Simulation summary

compound  symmetry  theory  result
BiMgO3  R3, no. 146  r2SCAN  electron Fröhlich coupling constant 2.73; electron polaron binding energy 168 meV; effective mass of the electron polaron 2.5 m_0; Fröhlich α (holes) 4.12; polaron binding energy Ep (holes) 258 meV; mean longitudinal optical phonon energy 59 meV
Zn2TiGeO6  R3, no. 146  optB88-vdW  hole effective mass mh* harmonically averaged over directions 2.865 m_0; highest Γ-point phonon frequency of the simulation cell 728.6 cm⁻¹